DFT results

[r²SCAN+rVV10 with HSE06 band edges] MgHg2CdTe4 (I-42m), Cd on Hg's site, in the growth that favours it most: formation energy with Fermi level in mid gap = -0.02 eV